DFT results

| Compound | Space group | Theory | Result |
|---|---|---|---|
| Ca2Pt2Hg | Immm | DFT-r2SCAN | ħω_p (r²SCAN) 5.09 eV; r2SCAN resistivity of a square wire of width 8 nm at 300 K 19.9 μΩ-cm; phonon contribution to the resistivity at 77 K (Ziman formula, r2SCAN meta-GGA) 2.77 μΩ-cm; r2SCAN phonon-limited TCR at 300 K 0.345 % per K; τ<sub>Drude</sub> (300 K, r2SCAN) 14.3 fs; ρ<sub>max</sub>/ρ<sub>min</sub> over crystal directions in r2SCAN 1.76 |
| AuCu3-type LaPd<sub>3</sub> | - | DFT-r2SCAN | ħω_p (r²SCAN) 4.61 eV; r2SCAN resistivity of a square wire of width 8 nm at 300 K 17.8 μΩ-cm; phonon contribution to the resistivity at 77 K (Ziman formula, r2SCAN meta-GGA) 1.54 μΩ-cm; r2SCAN phonon-limited TCR at 300 K 0.35 % per K; electron momentum relaxation time at 300 K (Drude model) 29.5 fs; ρ<sub>max</sub>/ρ<sub>min</sub> over crystal directions in r2SCAN 1 |
| BaAl<sub>2</sub>Si<sub>2</sub> | I4/mmm | DFT-r2SCAN | ħω_p (r²SCAN) 2.93 eV; r2SCAN resistivity of a square wire of width 8 nm at 300 K 69.1 μΩ-cm; phonon contribution to the resistivity at 77 K (Ziman formula, r2SCAN meta-GGA) 5.08 μΩ-cm; phonon-limited (1/ρ)(dρ/dT) at T = 300 K 0.38 % per K; τ<sub>Drude</sub> (300 K, r2SCAN) 16.6 fs; ρ<sub>max</sub>/ρ<sub>min</sub> over crystal directions in r2SCAN 1.25 |
| La<sub>2</sub>TlH<sub>2</sub> | I4/mmm | DFT-r2SCAN | ħω_p (r²SCAN) 3.27 eV; r2SCAN resistivity of a square wire of width 8 nm at 300 K 69.7 μΩ-cm; phonon contribution to the resistivity at 77 K (Ziman formula, r2SCAN meta-GGA) 12.20 μΩ-cm; phonon-limited (1/ρ)(dρ/dT) at T = 300 K 0.355 % per K; τ<sub>Drude</sub> (300 K, r2SCAN) 8.5 fs; ρ<sub>max</sub>/ρ<sub>min</sub> over crystal directions in r2SCAN 1.6 |
| CaAg<sub>3</sub>O<sub>4</sub> | Pm-3n | DFT-r2SCAN | ħω_p (r²SCAN) 2.99 eV; r2SCAN resistivity of a square wire of width 8 nm at 300 K 78.1 μΩ-cm; phonon contribution to the resistivity at 77 K (Ziman formula, r2SCAN meta-GGA) 6.60 μΩ-cm; r2SCAN phonon-limited TCR at 300 K 0.417 % per K; τ<sub>Drude</sub> (300 K, r2SCAN) 9.5 fs; ρ<sub>max</sub>/ρ<sub>min</sub> over crystal directions in r2SCAN 1 |
| antiperovskite La<sub>3</sub>InN | Pm-3m | DFT-r2SCAN | ħω_p (r²SCAN) 3.08 eV; r2SCAN resistivity of a square wire of width 8 nm at 300 K 58.2 μΩ-cm; phonon contribution to the resistivity at 77 K (Ziman formula, r2SCAN meta-GGA) 6.86 μΩ-cm; r2SCAN phonon-limited TCR at 300 K 0.37 % per K; τ<sub>Drude</sub> (300 K, r2SCAN) 12.8 fs; ρ<sub>max</sub>/ρ<sub>min</sub> over crystal directions in r2SCAN 1 |
| Y2Ni2In | Cmmm | DFT-r2SCAN | ħω_p (r²SCAN) 4.36 eV; r2SCAN resistivity of a square wire of width 8 nm at 300 K 17.5 μΩ-cm; phonon contribution to the resistivity at 77 K (Ziman formula, r2SCAN meta-GGA) 3.19 μΩ-cm; r2SCAN phonon-limited TCR at 300 K 0.35 % per K; electron momentum relaxation time at 300 K (Drude model) 14.5 fs; ρ<sub>max</sub>/ρ<sub>min</sub> over crystal directions in r2SCAN 3.64 |
| HfSb | P2<sub>1</sub>3 | DFT-r2SCAN | ħω_p (r²SCAN) 4.13 eV; r2SCAN resistivity of a square wire of width 8 nm at 300 K 41.1 μΩ-cm; Ziman resistivity ρ<sub>e</sub>-ph at T = 77 K 3.90 μΩ-cm; r2SCAN phonon-limited TCR at 300 K 0.35 % per K; τ<sub>Drude</sub> (300 K, r2SCAN) 13.4 fs; ρ<sub>max</sub>/ρ<sub>min</sub> over crystal directions in r2SCAN 1 |